In2Ti6Si2O(PO4)12 (R-3) by r²SCAN → cell volume (hexagonal axes) 2801 Å³, number of formula units Z 3